First-principles data

With r²SCAN, we obtain for IrRh3P4Te4 in No. 146 a unit cell volume (hexagonal axes, Z = 3) of 669.2 Å³.
Calculations on Sr3CaFe4O8 in Pmmm with PBE+U yield a unit-cell volume of 224.2 Å³ and a number of formula units Z of 1.
With LDA, we obtain for GaAu2Zr3 in No. 123 a cell volume V of 108.8 Å³, a number of atoms in the cell of 6 and a volume per atom of 18.13 Å³.
Calculations on GaTlO2 in No. 122 with r2SCAN+rVV10 yield a unit cell volume (16 atoms) of 252.3 Å³ and a volume per atom of 15.77 Å³.
Calculations on MgCd3Pt6Si2 in R3m with SevenNet-0 (machine-learned potential) yield a volume of the conventional unit cell (hexagonal axes) of 605.4 Å³ and a number of atoms in the cell of 36.
Calculations on MgZn3O4 in R3m with GGA-PBEsol yield a unit cell volume (hexagonal axes) of 284.4 Å³ and a number of formula units Z of 3.
With GGA-PBEsol, we obtain for In2Cu2NiAgZr2 in No. 115 a unit cell volume of 131.7 Å³ and a number of atoms in the cell of 8.
With SOGGA, we obtain for A15 SnMo3 in No. 223 a conventional cell volume (Z = 2) of 128.9 Å³.